orthorhombic BiNpO8Tl2 in Cmmm / r²SCAN / net magnetization 0.00 μB/atom
rhombohedral Co2FeNi2 in R3m, -1.5% biaxial strain in the (0001) plane / HSEsol (remark: doubtful: the run may have ended in a false, metastable or unconverged electronic or spin state) / net magnetization 1.66 μB/atom
orthorhombic AlTi3Zn in Cmcm / r²SCAN / net magnetization 0.00 μB/atom
trigonal CdINiO6 in P-31c / r²SCAN / net magnetization 0.00 μB/atom
monoclinic Ba6InIr in C2/m / r²SCAN+rVV10 / net magnetization 0.00 μB/atom
CrRhSn2 in R-3m / r²SCAN / net magnetization 0.00 μB/atom
Ba5RhP in P21/m / r²SCAN+rVV10 / net magnetization 0.00 μB/atom
rhombohedral BaGe2Te3 in R-3c / r²SCAN+rVV10 / net magnetization 0.00 μB/atom
orthorhombic GeIn3Ti12 in Pmmm / r²SCAN / net magnetization 0.06 μB/atom
La2CoIr4As3 in P-4m2 / r²SCAN / net magnetization 0.25 μB/atom
hexagonal CVZr2 in P63/mmc / r²SCAN+D3(BJ)-ATM / net magnetization 0.38 μB/atom
rhombohedral BaF6V in R-3m / HISS / net magnetization 0.12 μB/atom